Calculated properties

As1 Ca1 Na1 (space group F-43m, #216)
functional: r2SCAN
volume of the unit cell: 331.0 Å³
number of atoms in the cell: 12
volume per atom: 27.59 Å³